DFT results

Formula & Space group & System & Theory & Remark & DOS near E$_{F}$ (about ±0.2 eV) [states/eV per atom] \\
\hline
Y$_{3}$InN & #221 & at the lattice parameters of Y$_{3}$TiN & PBEsol & doubtful: two programs disagree under PBEsol & 0.377 \\
SrAs$_{3}$ & #12 & at the lattice parameters of SrP$_{3}$ & N12 & - & 0.066 \\